Simulation summary

| Crystal | Space group | Functional | Elastic shear modulus [GPa] | Elastic modulus (E) [GPa] | Poisson ratio (ν) | ρ [g/cc] | Hydrostatic bulk modulus [GPa] | Universal anisotropy |
|---|---|---|---|---|---|---|---|---|
| Rh2PdIn3 | P4/mmm | DFT-r2SCAN | 47.7 | 130 | 0.36 | 10.8 | 157 | 1.9 |